Simulation summary

Task: estimate the DFT-r2SCAN result for HgZnSeS (R3m).
Answer: bulk modulus 61 GPa

Q: What does PET-OMat-S (machine-learned potential) give for Co6Hf4CdMg3 (Pm, #6)?
A: The bulk modulus is 109 GPa.

Task: estimate the PET-MAD-S 1.6 (machine-learned potential) result for AuCu2Sn3 (P-3m1).
Answer: bulk modulus 83 GPa

Task: estimate the MACE-MPA-0 (machine-learned potential) result for Pt4MoV (Pmmm, #47).
Answer: bulk modulus 273 GPa

Q: What does DFT-r2SCAN give for WTaCa2N5 (Cmc2_1, #36)?
A: The bulk modulus is 62 GPa.

Q: What does DFT-r2SCAN give for ZnPtNiMg (I-4m2, #119)?
A: The bulk modulus is 147 GPa.

Q: What does r2SCAN+rVV10 give for PF5 (I4/m, #87)?
A: The bulk modulus is 26 GPa.

Task: estimate the DFT-PBEsol result for SrBa3SbBr5 (Imm2, #44).
Answer: bulk modulus 23 GPa

Q: What does DFT-r2SCAN give for BiScS2 (R-3m)?
A: The bulk modulus is 66 GPa.

Q: What does SevenNet-0 (machine-learned potential) give for Au3Ta (Pmmn, #59) (on the lattice of ZrAu3)?
A: The bulk modulus is 118 GPa.

Task: estimate the DFT-r2SCAN result for CaIn (I4/mmm).
Answer: bulk modulus 38 GPa

Task: estimate the DFT-r2SCAN result for RhFe2Mo (I4/mmm, #139) (remark: doubtful).
Answer: bulk modulus 203 GPa